Simulation summary

Compound  Space group  Case  Theory  Remark  Result  lab value
dhcp gold  -  started as P63/mmc  DFT (PBEsol)  -  density of states N(E) averaged over approximately EF ± 0.2 eV 0.291 states/eV per atom; ħω_p (directional average) 8.659 eV; Drude plasma frequency for light polarized in the basal plane 8.726 eV; Drude ħω_p (c-axis component) 8.522 eV; (ρλ)_avg over directions 8.550 10⁻¹⁶ Ω m²; bulk resistivity × MFP, basal plane 8.298 10⁻¹⁶ Ω m²  Au (Fm-3m): plasma energy 8.6 eV (Drude model), plasma energy 8.9 eV (Drude fit with constant interband permittivity); Au (phase not stated): plasma energy 9.03 eV (Drude parameter)
zirconium(II) iodide (ZrI2)  P-3m1  -  HSE06+D3(BJ)  -  density of states N(E) averaged over approximately EF ± 0.2 eV 0.382 states/eV per atom; mean carrier speed at the Fermi energy 5.319 10⁵ m/s  -
Hf6PtP2  P-62m  (10-10) surface, 6.3 Å film  MS-B86bl  -  density of states N(E) averaged over approximately EF ± 0.2 eV 0.995 states/eV per atom  -
NbVMo3  Cmcm  (001) surface plane, 4.4 Å film  BEEF-vdW  -  density of states N(E) averaged over approximately EF ± 0.2 eV 1.194 states/eV per atom  -
YCoAl5  P4/mmm  -  DFT-LDA  -  density of states N(E) averaged over approximately EF ± 0.2 eV 0.273 states/eV per atom  -
WCuAl  Imma  -  v2-sregTM  -  density of states N(E) averaged over approximately EF ± 0.2 eV 0.323 states/eV per atom  -
strontium digallide (SrGa2)  P6/mmm  -  vdW-DF2  -  density of states N(E) averaged over approximately EF ± 0.2 eV 0.504 states/eV per atom; mean carrier speed at the Fermi energy 4.507 10⁵ m/s  -
NbRu4Mo  C2/m  -  DFT (PBEsol)  -  density of states N(E) averaged over approximately EF ± 0.2 eV 1.196 states/eV per atom; isotropic shear modulus μ (Hill approximation) 78.45 GPa; Young's modulus (Voigt–Reuss–Hill average) 215.4 GPa; polycrystalline Poisson's ratio ν (Hill average) 0.373; polycrystalline longitudinal sound velocity 5.855 km/s; shear sound speed (polycrystalline) 2.639 km/s  -
TiCr3C2N2  C2/m  -  r2SCAN+rVV10  -  density of states N(E) averaged over approximately EF ± 0.2 eV 0.397 states/eV per atom  -
BaSrPtZn  R3m  -  r2SCAN meta-GGA  -  density of states N(E) averaged over approximately EF ± 0.2 eV 0.597 states/eV per atom  -
HfNb2Sb  Cmcm  (001) surface plane, 7.1 Å film  HLE17  -  density of states N(E) averaged over approximately EF ± 0.2 eV 1.026 states/eV per atom  -
KTcBr6  R-3  -  OFR2  doubtful: a missing or small moment may come from starting with too little spin, or none  density of states N(E) averaged over approximately EF ± 0.2 eV 1.393 states/eV per atom  -
MoRu3Co2  P-6m2  -  AM05  -  density of states N(E) averaged over approximately EF ± 0.2 eV 1.101 states/eV per atom; spin polarization near the Fermi level 0.31 %; maximum atom-resolved spin moment 1.020 μB  -
Pd2CuSn  P4/mmm  -  HSEsol  -  density of states N(E) averaged over approximately EF ± 0.2 eV 0.312 states/eV per atom; mean carrier speed at the Fermi energy 8.376 10⁵ m/s; isotropic shear modulus μ (Hill approximation) 56.11 GPa; Young's modulus (Voigt–Reuss–Hill average) 151.4 GPa; C11 215.2 GPa; C12 135.2 GPa  -
Pd2Ni3In2  C2/m  +1.5% shear strain between [100] and [010]  HSEsol  -  density of states N(E) averaged over approximately EF ± 0.2 eV 0.376 states/eV per atom; E_strain 0.592 meV atom⁻¹; shearing stress (τ) 0.962 GPa  -
Ti5Se4  I4/m  -  GAM  -  density of states N(E) averaged over approximately EF ± 0.2 eV 0.719 states/eV per atom  -
ScBi2Sb  Cmc21  -  AM05  -  density of states N(E) averaged over approximately EF ± 0.2 eV 0.558 states/eV per atom  -
BaLaGa2Ge2  P-3m1  -  r2SCAN+D3(BJ)  -  density of states N(E) averaged over approximately EF ± 0.2 eV 0.437 states/eV per atom  -
ZrCuAl  Imma  +1.5% uniaxial strain along [010]  DFT-LDA  -  density of states N(E) averaged over approximately EF ± 0.2 eV 1.153 states/eV per atom  -
Pb2Hg2S3Te  Pmmm  on the lattice of Cd2Hg2S3Te  DFT-LDA  -  density of states N(E) averaged over approximately EF ± 0.2 eV 0.254 states/eV per atom  -
AuSnBi  R-3m  -  BEEF-vdW  -  density of states N(E) averaged over approximately EF ± 0.2 eV 0.403 states/eV per atom; energy per atom referenced to the I4mm structure 21.87 meV atom⁻¹  -
HfZrSnC  P-3m1  -  DFT (PBEsol)  -  density of states N(E) averaged over approximately EF ± 0.2 eV 0.377 states/eV per atom; isotropic shear modulus μ (Hill approximation) 93.91 GPa; Young's modulus (Voigt–Reuss–Hill average) 231.5 GPa; C11 254.9 GPa; C12 66.25 GPa; C13 99.42 GPa  -
Ti2Co3Al  Cmmm  (100) surface plane, 4.1 Å film  r2SCAN+rVV10  doubtful  density of states N(E) averaged over approximately EF ± 0.2 eV 0.804 states/eV per atom; spin polarization near the Fermi level -17.09 %; maximum atom-resolved spin moment 1.219 μB  -
Cd4HgO5  C2/m  +3.6% biaxial strain in the (001) plane, other dimensions held  DFT (PBEsol)  doubtful: the average over energy may be far from the value at the Fermi level itself, and can even change the other way  density of states N(E) averaged over approximately EF ± 0.2 eV 0.287 states/eV per atom  -
TiNbSi  P-62m  (10-10) surface plane, 17.6 Å film  r2SCAN+D3(BJ)  -  density of states N(E) averaged over approximately EF ± 0.2 eV 0.609 states/eV per atom  -
Ba3Sr  Pmm2  -  DFT (PBEsol)  -  density of states N(E) averaged over approximately EF ± 0.2 eV 1.550 states/eV per atom; mean carrier speed at the Fermi energy 2.099 10⁵ m/s; ħω_p (directional average) 1.892 eV; (ρλ)_avg over directions 35.16 10⁻¹⁶ Ω m²  -
Fe3ZnCd2  P4/mmm  -  r2SCAN meta-GGA  -  density of states N(E) averaged over approximately EF ± 0.2 eV 0.449 states/eV per atom; spin polarization near the Fermi level -34.98 %; maximum atom-resolved spin moment 2.979 μB; local orbital moment on the most magnetic species 0.048 μB  -
TaNb2Cr2N5  Imm2  at 15 GPa  r2SCAN+rVV10  -  density of states N(E) averaged over approximately EF ± 0.2 eV 0.382 states/eV per atom; spin polarization near the Fermi level -0.65 %; maximum atom-resolved spin moment 2.436 μB  -
tin monotelluride (SnTe)  I4/mmm  -  DFT (PBEsol)  -  density of states N(E) averaged over approximately EF ± 0.2 eV 0.255 states/eV per atom; mean carrier speed at the Fermi energy 6.982 10⁵ m/s  -
Ta5Rh  Cmmm  +2% uniaxial strain along [100]  DFT (PBEsol)  doubtful: the average over energy may be far from the value at the Fermi level itself, and can even change the other way  density of states N(E) averaged over approximately EF ± 0.2 eV 0.699 states/eV per atom  -
SrCaSc2As2O2  Pm  -  rVV10  -  density of states N(E) averaged over approximately EF ± 0.2 eV 0.032 states/eV per atom  -
La3Al2Sn2  Immm  -  HSE06 hybrid DFT  -  density of states N(E) averaged over approximately EF ± 0.2 eV 0.745 states/eV per atom  -